Calculated properties

ScAu (space group R-3m, No. 166) by PET-OMAD-S (machine-learned potential) -> volume of the unit cell (hexagonal axes) 113.2 Å³, number of atoms in the cell 6
Cu2ZnGeTe2S2 (space group P1) by HSE06 hybrid DFT -> unit-cell volume 183.1 Å³, number of atoms in the cell 8
Au2In2Bi (space group P3m1) by DFT (PBE) -> unit cell volume (Z = 2) 257.0 Å³
CaMg2Ag4 (space group I4/mmm, No. 139) by PET-OMAD-S (machine-learned potential) -> cell volume V 276.0 Å³, number of formula units Z 2, volume per atom 19.72 Å³
BaCaSb (space group I4/mmm, No. 139) by r2SCAN+SOC -> volume of the unit cell (12 atoms) 453.8 Å³, volume per atom 37.82 Å³
HgAsP (space group R3m, No. 160) by DFT (PBEsol) -> unit-cell volume (hexagonal axes) 213.4 Å³, number of formula units Z 3
MnFe2B3 (space group C2, No. 5) by r2SCAN meta-GGA -> volume of the conventional unit cell (24 atoms) 197.0 Å³
Ca12Al14O33 (C12A7) (space group I-4, No. 82) by r2SCAN+D3 -> conventional cell volume 1699 Å³, number of atoms in the cell 118
CrNi3B4 (space group Cmc21, No. 36) by r2SCAN meta-GGA -> volume of the conventional unit cell 259.8 Å³, number of formula units Z 4
Li3FeNbO5 (space group Cm, No. 8) by HSE06 hybrid DFT -> volume of the conventional unit cell (20 atoms) 191.0 Å³
Mn5C2 (space group C2/c) by r2SCAN meta-GGA -> volume of the unit cell (Z = 4) 289.5 Å³
KH2OCl3 (space group Pc, No. 7) by MACE-MPA-0 (machine-learned potential) -> unit cell volume 336.7 Å³, number of atoms in the cell 14
NaLiO2 (space group P63/mmc) by HSE06 hybrid DFT -> cell volume V (8 atoms) 81.07 Å³
LaScNi2Sn2 (space group P-3m1, No. 164) by MACE-MPA-0 (machine-learned potential) -> cell volume (Z = 1) 127.5 Å³, volume per atom 21.25 Å³
NbSnS4 (space group P3m1, No. 156) by PBE+D3(BJ) -> unit cell volume (Z = 1) 123.9 Å³
Pb3Ge7C2 (space group Cm, No. 8) by DFT (PBE) -> cell volume (24 atoms) 568.2 Å³
Hg2Zn3Se3Te2 (space group R3m, No. 160) by MACE-MPA-0 (machine-learned potential) -> unit cell volume (hexagonal axes) 868.9 Å³, number of formula units Z 3, volume per atom 28.96 Å³
Y4Ni3Cu (space group Pmm2, No. 25) by r2SCAN meta-GGA -> unit cell volume 163.0 Å³, number of atoms in the cell 8
Ta3Mo5 (space group P4/mmm, No. 123) by r2SCAN+SOC -> unit cell volume (Z = 1) 131.1 Å³
tetragonal palladium oxide by r2SCAN meta-GGA -> cell volume V 50.17 Å³, number of atoms in the cell 4
GeSi3 (space group I-42d, No. 122) by DFT (PBEsol) -> unit cell volume 330.1 Å³, number of formula units Z 4
Zn3SeS2 (space group Imm2, No. 44) by Stillinger-Weber (force field) -> unit cell volume 252.2 Å³, number of atoms in the cell 12
MgZnO2 (space group P4/mmm) by WC -> unit cell volume 38.40 Å³, number of formula units Z 1, volume per atom 9.599 Å³
Cr2GaC (chromium gallium carbide) (space group R3m, No. 160) by PET-OMat-S (machine-learned potential) -> volume of the unit cell (hexagonal axes) 133.8 Å³, number of atoms in the cell 12, volume per atom 11.15 Å³
Pt2SiGe3 (space group P3m1, No. 156) by optB88-vdW -> volume of the unit cell 134.5 Å³, number of formula units Z 1, volume per atom 22.41 Å³
ZrTi2VGe2 (space group P4mm, No. 99) by r2SCAN meta-GGA -> volume of the unit cell 99.90 Å³, number of formula units Z 1
Fe2Ru3Si (space group P-3m1, No. 164) by r2SCAN meta-GGA -> unit cell volume (6 atoms) 76.74 Å³, volume per atom 12.79 Å³
InAlO3 (space group R-3, No. 148) by MACE-MPA-0 (machine-learned potential) -> volume of the unit cell (hexagonal axes) 324.3 Å³, number of formula units Z 6, volume per atom 10.81 Å³
BaSrZr2SeS5 (space group P21/m, No. 11) by r2SCANh -> conventional cell volume 487.6 Å³, number of formula units Z 2, volume per atom 24.38 Å³
Tl3GaAlSb5 (space group Imm2, No. 44) by r2SCAN meta-GGA -> unit cell volume 677.7 Å³, number of formula units Z 2, volume per atom 33.89 Å³
spinel FeV2O4 by revPBE -> conventional cell volume (56 atoms) 608.2 Å³
HfPd6Al5 (space group Immm, No. 71) by r2SCAN meta-GGA -> unit cell volume (24 atoms) 359.0 Å³, volume per atom 14.96 Å³